K1 Te2 Zr1 (R3m) was studied in HSE06, where its unit cell volume (hexagonal axes) equals 374.6 Å³, its number of atoms in the cell equals 12 and its volume per atom equals 31.22 Å³.
AlB2-type TaB2 (P6/mmm) was studied in PET-OMAD-S (machine-learned potential), where its cell volume (Z = 1) equals 27.10 Å³.